Calculated properties

We ran optPBE-vdW on orthorhombic SiS2 (space group Ibam) (+3% uniaxial strain along [100], other dimensions held) and found that its E(ε) − E(0) is 0.592 meV atom⁻¹ and its σ_uniaxial (tensile > 0) is 0.351 GPa.

When Se at the P position (SeP) in beta-CdP2 (8b position, fractional coordinates 0.02, 0.02, 0.63) is calculated with DFT-HSE06 (remark: further charges may be stable), the (1+/1-) defect level above the top of the valence band is 1.63 eV and the (1+/1-) defect level below the bottom of the conduction band is 0.51 eV.

When the (0001) surface plane of Sc2O3 (space group R-3c) (Sc termination above 3 O, from the bulk band edges) is calculated with DFT-HSE06, the surface ionization potential (IP) is 5.55 eV.

We ran r²SCAN with HSE06 band edges on Co at the Nb position (CoNb) in NbLuO4 (space group P2/c) (remark: further charges may be stable) and found that its emission linewidth at room temperature for electron capture by the -1 charge state is 0.57 eV.

We ran DFT-r2SCAN on GaZn4Sr5 (space group P4/mmm) and found that its minimum Sr–Zn interatomic distance is 3.35 Å and its minimum Sr–Ga interatomic distance is 3.36 Å.

When ZnPtSrBa (space group R3m) is calculated with r²SCAN+rVV10, the average Bader volume of Ba is 40.0 Å³, the average Bader volume of Sr is 40.5 Å³, the average Bader volume of Pt is 36.0 Å³ and the average Bader volume of Zn is 21.7 Å³.

We ran r²SCAN+rVV10 on Fd-3m Si(100) on I4/mmm Sr2TiO4(001) and found that its W_sep is 2.20 J m⁻², its shortest interatomic distance across the interface is 1.74 Å and its interface dipole Δ is 4.11 eV.

When W2ZnCuSr4O12 (space group P4/m) is calculated with r²SCAN+U, the bandgap calculated with spin–orbit coupling (SOC) is 1.70 eV.